According to r²SCAN, SrMgGa3 (space group Cmcm) has an absorption cross section per unit volume of a small sphere in water from 400 to 700 nm of 14 μm²/μm³ and an absorption cross section per unit volume of a small sphere in water from 700 to 1350 nm of 7.6 μm²/μm³.
At the r²SCAN level, Hf6TiSb2 (space group P-62m) shows an absorption cross section per unit volume of a small sphere in water from 400 to 700 nm of 14 μm²/μm³ and an absorption cross section per unit volume of a small sphere in water from 700 to 1350 nm of 4.4 μm²/μm³.
At the r²SCAN level, Pu₅Pt₃ (space group P6₃/mcm) shows an absorption cross section per unit volume of a small sphere in water from 400 to 700 nm of 15 μm²/μm³ and an absorption cross section per unit volume of a small sphere in water from 700 to 1350 nm of 4.2 μm²/μm³.
At the r²SCAN level, CaNiGe₃ (space group Cmmm) shows an absorption cross section per unit volume of a small sphere in water from 400 to 700 nm of 15 μm²/μm³ and an absorption cross section per unit volume of a small sphere in water from 700 to 1350 nm of 6.9 μm²/μm³.
According to r²SCAN, Pd4In (space group C2/m) has an absorption cross section per unit volume of a small sphere in water from 400 to 700 nm of 21 μm²/μm³ and an absorption cross section per unit volume of a small sphere in water from 700 to 1350 nm of 4.4 μm²/μm³.
According to r²SCAN, LaCuAu₄In₂ (space group R-3m) has an absorption cross section per unit volume of a small sphere in water from 400 to 700 nm of 20 μm²/μm³ and an absorption cross section per unit volume of a small sphere in water from 700 to 1350 nm of 3.5 μm²/μm³.
According to r²SCAN, Mg2Pd5SnSi2 (space group P4/mbm) has an absorption cross section per unit volume of a small sphere in water from 400 to 700 nm of 23 μm²/μm³ and an absorption cross section per unit volume of a small sphere in water from 700 to 1350 nm of 4.8 μm²/μm³.
At the r²SCAN level, CaPd₇ (space group Fm-3m) shows an absorption cross section per unit volume of a small sphere in water from 400 to 700 nm of 21 μm²/μm³ and an absorption cross section per unit volume of a small sphere in water from 700 to 1350 nm of 4.1 μm²/μm³.
At the r²SCAN level, YSc₂In (space group Immm) shows an absorption cross section per unit volume of a small sphere in water from 400 to 700 nm of 19 μm²/μm³ and an absorption cross section per unit volume of a small sphere in water from 700 to 1350 nm of 6.7 μm²/μm³.
According to r²SCAN, FeCo₅Ga₄ (space group P4/mmm) has an absorption cross section per unit volume of a small sphere in water from 400 to 700 nm of 15 μm²/μm³ and an absorption cross section per unit volume of a small sphere in water from 700 to 1350 nm of 5.9 μm²/μm³.
According to r²SCAN, Ba₃Pt₂ (space group P-3m1) has an absorption cross section per unit volume of a small sphere in water from 400 to 700 nm of 15 μm²/μm³ and an absorption cross section per unit volume of a small sphere in water from 700 to 1350 nm of 13 μm²/μm³.
At the r²SCAN level, Rh3Te2 (space group Ibam) shows an absorption cross section per unit volume of a small sphere in water from 400 to 700 nm of 13 μm²/μm³ and an absorption cross section per unit volume of a small sphere in water from 700 to 1350 nm of 4.6 μm²/μm³.
According to r²SCAN, WCo₃ (space group P-6m2) has an absorption cross section per unit volume of a small sphere in water from 400 to 700 nm of 9.7 μm²/μm³ and an absorption cross section per unit volume of a small sphere in water from 700 to 1350 nm of 2.5 μm²/μm³.
At the r²SCAN level, FeNiPdPt (space group I-4m2) shows an absorption cross section per unit volume of a small sphere in water from 400 to 700 nm of 11 μm²/μm³ and an absorption cross section per unit volume of a small sphere in water from 700 to 1350 nm of 3.9 μm²/μm³.
At the r2SCAN+rVV10 level, La4SiPS2 (space group P2/m) shows an absorption cross section per unit volume of a small sphere in water from 400 to 700 nm of 13 μm²/μm³ and an absorption cross section per unit volume of a small sphere in water from 700 to 1350 nm of 9.4 μm²/μm³.
At the r²SCAN level, ZrZnSi (space group P-6m2) shows an absorption cross section per unit volume of a small sphere in water from 400 to 700 nm of 12 μm²/μm³ and an absorption cross section per unit volume of a small sphere in water from 700 to 1350 nm of 5.0 μm²/μm³.
According to r²SCAN, Hf5PtZn4 (space group P4/mmm) has an absorption cross section per unit volume of a small sphere in water from 400 to 700 nm of 15 μm²/μm³ and an absorption cross section per unit volume of a small sphere in water from 700 to 1350 nm of 4.5 μm²/μm³.
At the r²SCAN level, Mg₂WIr₅B₂ (space group P4/mbm) shows an absorption cross section per unit volume of a small sphere in water from 400 to 700 nm of 11 μm²/μm³ and an absorption cross section per unit volume of a small sphere in water from 700 to 1350 nm of 4.2 μm²/μm³.
At the r²SCAN level, Ag3Au2Bi2 (space group C2/m) shows an absorption cross section per unit volume of a small sphere in water from 400 to 700 nm of 14 μm²/μm³ and an absorption cross section per unit volume of a small sphere in water from 700 to 1350 nm of 3.8 μm²/μm³.
According to r²SCAN, AgSb (space group P-1) has an absorption cross section per unit volume of a small sphere in water from 400 to 700 nm of 13 μm²/μm³ and an absorption cross section per unit volume of a small sphere in water from 700 to 1350 nm of 4.7 μm²/μm³.
According to r²SCAN, ScMgAu₆ (space group C2/m) has an absorption cross section per unit volume of a small sphere in water from 400 to 700 nm of 18 μm²/μm³ and an absorption cross section per unit volume of a small sphere in water from 700 to 1350 nm of 4.7 μm²/μm³.
At the r²SCAN level, Ti₂CrNi (space group Fm-3m) shows an absorption cross section per unit volume of a small sphere in water from 400 to 700 nm of 11 μm²/μm³ and an absorption cross section per unit volume of a small sphere in water from 700 to 1350 nm of 3.7 μm²/μm³.
At the r²SCAN level, BaYSi₄ (space group Pbam) shows an absorption cross section per unit volume of a small sphere in water from 400 to 700 nm of 21 μm²/μm³ and an absorption cross section per unit volume of a small sphere in water from 700 to 1350 nm of 5.9 μm²/μm³.
At the r²SCAN level, Au₈InGe₂ (space group C2/m) shows an absorption cross section per unit volume of a small sphere in water from 400 to 700 nm of 14 μm²/μm³ and an absorption cross section per unit volume of a small sphere in water from 700 to 1350 nm of 2.6 μm²/μm³.